Simulation summary

crystal & symmetry & functional & result \\
\hline
CaGa$_2$ & Imma & r²SCAN & cell volume V 251.4 Å³; number of formula units Z 4 \\
KNa$_2$NiO$_2$ & I4/mmm & HISS & cell volume V (Z = 2) 194.6 Å³; volume per atom 16.22 Å³ \\
BaZn(CO$_3$)F$_2$ & P6$_3$/m & r²SCAN & cell volume V 200.2 Å³; number of atoms in the cell 16 \\
AlB2-type ZrB$_2$ & - & SevenNet-l3i5 (machine-learned potential) & cell volume V (3 atoms) 31.08 Å³ \\
NiCu & P$\bar{6}$m2 & SevenNet-0 (machine-learned potential) & cell volume V (Z = 1) 22.43 Å³ \\
NaBaAgSiO$_4$ & P$\bar{4}$2c & r²SCAN & cell volume V 229.6 Å³; number of formula units Z 2 \\
Ba2Ca2SbTe2Cl & I4/mmm & mBEEF & cell volume V (Z = 2) 616.9 Å³ \\
K$_2$Mo$_2$O$_7$ & P$\bar{1}$ & r2SCAN+rVV10 & cell volume V 339.7 Å³; number of formula units Z 2; volume per atom 15.44 Å³ \\